DFT results

crystal; symmetry; method; unit cell volume (Z = 4) [Å³]
perovskite PrCoO3; Pnma; PBE; 224.6